Computed values

CaMg3Zn intermetallic (P2_1/m) by r²SCAN => elastic constant (C44) 40.8 GPa, elastic constant (C55) 26.1 GPa, elastic constant (C66) 32.9 GPa, elastic constant (C15) 3.9 GPa, elastic constant (C25) -3.9 GPa, elastic constant (C35) -1.8 GPa
Ti4Cr3Mn5 intermetallic (Amm2) by r²SCAN => largest spin moment within a sphere 2.59 μB
LaGeI (P-3m1), sheet, number of layers: 2 by SCAN+rVV10 (remark: doubtful) => density of states within about 0.2 eV of the Fermi level 0.295 states/eV per atom
Al3Ca2O6F (P-1) by r²SCAN => nearest neighbours (Al–O) 1.73 Å, nearest neighbours (Ca–F) 2.29 Å, nearest neighbours (Ca–O) 2.34 Å
LiNpTi2O8 (lithium neptunium titanium oxide) (C2/m) by r²SCAN => field gradient Vzz (Ti) -4.69 ×10²¹ V/m², field gradient's asymmetry (Ti) 0.99, quadrupole coupling size (Ti) 28.0 MHz, highest NQR line (Ti) 5.37 MHz
Be2RaSi2O7 (Pmn2_1) by r²SCAN => hole mass (along c) 3.9 m_e, hole mass (along b) 14 m_e, hole mass (along a) 19 m_e
Sc3Ni2CuAl3 intermetallic (P-62m) by r²SCAN => unscreened plasma energy of free electrons 4.24 eV, least unscreened plasma energy over polarisations 3.24 eV, sunlight absorbed by an opaque piece 40 %, daylight through a 10 nm film 20 %, mean interband ε2 from 800 to 2500 nm 31
P-31m CaSb2O6(10-12) on Fd-3m Si(100) by r²SCAN+rVV10 => work of separation 2.23 J/m², shortest distance across 1.60 Å, interface dipole -0.770 eV